Calculated properties

With HSE06 hybrid DFT, we obtain for YPTeSe3 (space group P-1) a calculated min. direct gap of 1.40 eV, a calculated fundamental gap including spin–orbit effects of 1.19 eV and a calculated spin-orbit-corrected direct band-gap energy of 1.36 eV. Calculations on Ni1 Zn2 Zr6 (space group #189) with r2SCAN meta-GGA yield a shear modulus of elasticity of 44.3 GPa, an elastic modulus of 116 GPa, a Poisson's ratio (μ) of 0.31, a ρ of 6.87 g cm⁻³, a B of 104 GPa and a universal anisotropy index A^U of 0.07.